When interstitial Mg (Mg<sub>i</sub>) diffusion in zinc-blende ZnSe (+2 charge state) is calculated with HSE06 (remark: this method missed its lab check), the three-dimensional diffusion barrier is 0.81 eV.
We ran phonons at Γ and the response to a field (r2SCAN+rVV10) on CaHgO2 (R-3m) (temperature: 300, bands: hse06, carriers: electrons, doping: 19) and found that its static dielectric constant ε<sub>s</sub> (AMSET input) is 7.2 and its effective polar phonon energy is 55 meV.